compound & symmetry & system & theory & remark & surface electron affinity [eV] \\
\hline
HfSeHBr & R3m & sheet, 3 layers & rev-vdW-DF2 & doubtful & 6.3 \\
(001) CuInSiTe₄ surface & I4̄ & top layer a half layer of Si, then 2 Te, from the bulk band edges & HSE06 hybrid DFT & - & 3.8 \\
(010) Sr₃VO₆ surface & Cmc2₁ & top layer 2 O, then O, V and 2 Sr, from the bulk band edges & r2SCAN meta-GGA & - & 5.1 \\
(100) RbVF₄·2H₂O surface & C2/c & top layer a half layer of Rb, then H, from the bulk band edges & r2SCAN+U & - & 2.6 \\